## CaIn2ZrO6 (R3, no. 146)
DFT (r2SCAN) results
electron density of states mass: 0.41 m_e
effective density of conduction states at 300 K: 6.5e+18 per cm³
distance to the next conduction band: 1.89 eV
hole mass: 5.8 m_e
hole density of states mass: 19 m_e
effective density of valence states at 300 K: 2e+21 per cm³

## BaAgCr2O8 (P-1)
DFT (r2SCAN) results
electron density of states mass: 16 m_e
effective density of conduction states at 300 K: 1.6e+21 per cm³
distance to the next conduction band of its spin: 0.11 eV
hole density of states mass: 15 m_e
effective density of valence states at 300 K: 1.5e+21 per cm³
distance to the next valence band of its spin: 0.09 eV

## Li2ScInO4 (P2/m, no. 10)
DFT (r2SCAN) results
electron density of states mass: 0.48 m_e
effective density of conduction states at 300 K: 8.5e+18 per cm³
distance to the next conduction band: 0.83 eV
hole mass: 2.2 m_e
hole density of states mass: 8.1 m_e
effective density of valence states at 300 K: 5.8e+20 per cm³

## Mg2Mo3O8 (P63mc, no. 186)
r²SCAN+U results
electron density of states mass: 17 m_e
effective density of conduction states at 300 K: 1.7e+21 per cm³
distance to the next conduction band: 0.00 eV
hole mass: 18 m_e
hole density of states mass: 24 m_e
effective density of valence states at 300 K: 2.9e+21 per cm³

## Sr4FeRuO8 (Cmmm, no. 65)
r²SCAN+U results
electron density of states mass: 6.9 m_e
effective density of conduction states at 300 K: 4.6e+20 per cm³
distance to the next conduction band of its spin: 0.14 eV
hole mass: 3.3 m_e
hole density of states mass: 2.7 m_e
effective density of valence states at 300 K: 1.1e+20 per cm³

## Dy2Co(SO4)2(TeO3)2 (P-1, no. 2)
r²SCAN+U results
electron density of states mass: 12 m_e
effective density of conduction states at 300 K: 1e+21 per cm³
distance to the next conduction band of its spin: 0.33 eV
distance to the conduction bottom of the other spin: 0.37 eV
hole mass: 12 m_e
hole density of states mass: 7.6 m_e

## Sr2P7Br (P21/m)
DFT (r2SCAN) results
electron density of states mass: 1.2 m_e
effective density of conduction states at 300 K: 3.1e+19 per cm³
distance to the next conduction band: 0.00 eV
hole mass: 0.68 m_e
hole density of states mass: 2.1 m_e
effective density of valence states at 300 K: 7.4e+19 per cm³

## CsH2 (C2/m)
DFT (r2SCAN) results
electron density of states mass: 2.6 m_e
effective density of conduction states at 300 K: 1.1e+20 per cm³
distance to the next conduction band: 1.07 eV
hole mass: 1.7 m_e
hole density of states mass: 3.1 m_e
effective density of valence states at 300 K: 1.4e+20 per cm³

## Rb2LaCeO4 (P2/m, no. 10)
r²SCAN+U results
electron density of states mass: 0.93 m_e
effective density of conduction states at 300 K: 2.2e+19 per cm³
distance to the next conduction band of its spin: 0.06 eV
hole density of states mass: 26 m_e
effective density of valence states at 300 K: 3.4e+21 per cm³
distance to the next valence band of its spin: 2.80 eV

## K2Ce(PO4)2 (P21/c, no. 14)
DFT (r2SCAN) results
electron density of states mass: 44 m_e
effective density of conduction states at 300 K: 7.3e+21 per cm³
distance to the next conduction band: 0.00 eV
hole mass: 17 m_e
hole density of states mass: 17 m_e
effective density of valence states at 300 K: 1.7e+21 per cm³

## FeS2O6 (P-1, no. 2)
r²SCAN+U results
electron density of states mass: 7.6 m_e
effective density of conduction states at 300 K: 5.2e+20 per cm³
distance to the next conduction band of its spin: 0.08 eV
hole density of states mass: 21 m_e
effective density of valence states at 300 K: 2.4e+21 per cm³
distance to the next valence band of its spin: 0.10 eV

## Na2S2O6 (P-31m, no. 162)
DFT (r2SCAN) results
electron density of states mass: 0.77 m_e
effective density of conduction states at 300 K: 1.7e+19 per cm³
distance to the next conduction band: 1.79 eV
hole mass: 1.7 m_e
hole density of states mass: 14 m_e
effective density of valence states at 300 K: 1.4e+21 per cm³

## Cs3Fe2S4 (Pnma, no. 62)
r²SCAN+rVV10 results
electron density of states mass: 17 m_e
effective density of conduction states at 300 K: 1.8e+21 per cm³
distance to the next conduction band of its spin: 0.00 eV
hole mass: 21 m_e
hole density of states mass: 13 m_e
effective density of valence states at 300 K: 1.2e+21 per cm³

## Na3LiU3Se8 (R-3m, no. 166)
r²SCAN+rVV10 results
electron density of states mass: 8.9 m_e
effective density of conduction states at 300 K: 6.6e+20 per cm³
distance to the next conduction band of its spin: 0.00 eV
hole mass: 4.0 m_e
hole density of states mass: 5.9 m_e
effective density of valence states at 300 K: 3.6e+20 per cm³

## SrMgZn2F8 (Cmmm, no. 65)
DFT (r2SCAN) results
electron density of states mass: 0.53 m_e
effective density of conduction states at 300 K: 9.7e+18 per cm³
distance to the next conduction band: 3.10 eV
hole mass: 5.6 m_e
hole density of states mass: 16 m_e
effective density of valence states at 300 K: 1.5e+21 per cm³

## cubic BAs
DFT (r2SCAN) results
electron density of states mass: 1.2 m_e
effective density of conduction states at 300 K: 3.3e+19 per cm³
distance to the next conduction band: 0.47 eV
hole mass: 0.28 m_e
hole density of states mass: 0.97 m_e
effective density of valence states at 300 K: 2.4e+19 per cm³

## Na3La2AcSe6 (C2/m, no. 12)
r²SCAN+rVV10 results
electron density of states mass: 1.3 m_e
effective density of conduction states at 300 K: 3.6e+19 per cm³
distance to the next conduction band: 0.27 eV
hole mass: 1.4 m_e
hole density of states mass: 4.1 m_e
effective density of valence states at 300 K: 2.1e+20 per cm³

## D-type Er2S3
DFT (r2SCAN) results
electron density of states mass: 0.71 m_e
effective density of conduction states at 300 K: 1.5e+19 per cm³
distance to the next conduction band: 0.11 eV
hole mass: 1.1 m_e
hole density of states mass: 1.1 m_e
effective density of valence states at 300 K: 2.8e+19 per cm³

## C10H10N2O8S2Zn (P-1, no. 2)
r²SCAN+rVV10 results
electron density of states mass: 9.1 m_e
effective density of conduction states at 300 K: 6.9e+20 per cm³
distance to the next conduction band: 0.00 eV
hole mass: 28 m_e
hole density of states mass: 15 m_e
effective density of valence states at 300 K: 1.4e+21 per cm³

## Ca2HgAsP (Cmc21, no. 36)
DFT (r2SCAN) results
electron density of states mass: 0.18 m_e
effective density of conduction states at 300 K: 1.9e+18 per cm³
distance to the next conduction band: 0.38 eV
hole mass: 0.41 m_e
hole density of states mass: 0.57 m_e
effective density of valence states at 300 K: 1.1e+19 per cm³

## KAgBaCl4 (P21/m, no. 11)
r²SCAN+rVV10 results
electron density of states mass: 0.49 m_e
effective density of conduction states at 300 K: 8.7e+18 per cm³
distance to the next conduction band: 1.16 eV
hole mass: 2.3 m_e
hole density of states mass: 6.5 m_e
effective density of valence states at 300 K: 4.1e+20 per cm³

## Sr3P2S8 (R-3c, no. 167)
r²SCAN+rVV10 results
electron density of states mass: 4.3 m_e
effective density of conduction states at 300 K: 2.3e+20 per cm³
distance to the next conduction band: 0.00 eV
hole mass: 3.8 m_e
hole density of states mass: 9.5 m_e
effective density of valence states at 300 K: 7.3e+20 per cm³

## Cs2PdBr4 (P4/mmm, no. 123)
r²SCAN+rVV10 results
electron density of states mass: 2.0 m_e
effective density of conduction states at 300 K: 7.3e+19 per cm³
distance to the next conduction band: 3.59 eV
hole mass: 9.0 m_e
hole density of states mass: 9.8 m_e
effective density of valence states at 300 K: 7.7e+20 per cm³

## Ba2DyUO6 (I4/m)
r²SCAN+U results
electron density of states mass: 6.5 m_e
effective density of conduction states at 300 K: 4.1e+20 per cm³
distance to the next conduction band of its spin: 0.04 eV
hole density of states mass: 35 m_e
effective density of valence states at 300 K: 5.3e+21 per cm³
distance to the next valence band of its spin: 1.34 eV